First-principles data

## K3P in P63/mmc, +2.4% biaxial strain in the (0001) plane
r2SCAN results
cell length a: 5.813 angstrom
unit-cell edge length c: 9.974 angstrom
mass per unit volume: 1.687 g/cc
average nearest-neighbor distance: 3.304 angstrom
distance from potassium to the closest atom in its first coordination shell: 3.286 angstrom
d_max from K to its first coordination shell: 3.762 angstrom
measured: unstrained K3P (Na3As type, P63/mmc): a = 5.69, c = 10.05 Å